Pb1 S4 Sn1 Tl2 (P2_1, #4)
functional: r2SCAN+rVV10
magnetic moment: 0.00 μB per formula unit

O12 Si3 W2 (P2_13, #198)
functional: r²SCAN
magnetic moment: 0.00 μB per formula unit

Ge1 S2 (P4_2/nmc, #137)
functional: r2SCAN+D4
magnetic moment: 0.00 μB per formula unit

Al2 Mn1 Ni1 (P4/mmm, #123)
functional: GGA-PBEsol
magnetic moment: 2.14 μB per formula unit

O4 Pr2 (C2/c, #15)
functional: r²SCAN
remark: 4f moments left out
magnetic moment: 0.00 μB per formula unit

Gd1 Ge2 Zn2 (I4/mmm, #139)
functional: r²SCAN
remark: another spin order may be lower
magnetic moment: 7.12 μB per formula unit

PdPtZn2 (P4/mmm)
functional: r²SCAN
magnetic moment: 0.00 μB per formula unit

Nb1 P1 Sc1 (Pnma, #62)
functional: r²SCAN
magnetic moment: 0.00 μB per formula unit

Cu4Zn3Ga2 (P4/mmm)
functional: r²SCAN
magnetic moment: 0.00 μB per formula unit

Br2 Li1 Rb1 (Cmcm, #63)
functional: r²SCAN
magnetic moment: 0.00 μB per formula unit

O6 Si1 Te1 Tl2 (R3, #146)
functional: r2SCAN+rVV10
magnetic moment: 0.00 μB per formula unit

Mo12 N21 Sc4 (P-62m, #189)
functional: r²SCAN
magnetic moment: 0.00 μB per formula unit

Hg2 Mg1 Te3 (Imm2, #44)
functional: r2SCANh
magnetic moment: 0.00 μB per formula unit

Ag1 Cl5 Co1 K1 (C2/c, #15)
functional: r2SCAN+U+rVV10
magnetic moment: 0.00 μB per formula unit

Cs2 Se3 (Cmc2_1, #36)
functional: r²SCAN
magnetic moment: 0.00 μB per formula unit

I6 Mn1 Rb2 (Fm-3m, #225)
functional: WC
remark: other calculations of this phase find no net moment
magnetic moment: 3.06 μB per formula unit

Cs1 Cu1 F4 (C2/c, #15)
functional: r2SCAN+U
magnetic moment: 0.00 μB per formula unit

La3 Mg3 Ni2 (C2/m, #12)
functional: r²SCAN
magnetic moment: 0.00 μB per formula unit

C40 VSi2 (P6422)
functional: rVV10
magnetic moment: 0.00 μB per formula unit

MgFeCo2C (C2/m)
functional: r²SCAN
magnetic moment: 0.00 μB per formula unit

Al1 N5 Si3 (Pna2_1, #33)
functional: r²SCAN
magnetic moment: 0.00 μB per formula unit

Ba4Sc2Ni2O9 (Fmmm)
functional: PBE+U
magnetic moment: 0.00 μB per formula unit

B1 N2 Ta3 (Immm, #71)
functional: r²SCAN
magnetic moment: 0.00 μB per formula unit

V2MoSi (P42/mmc)
functional: r²SCAN
magnetic moment: 0.00 μB per formula unit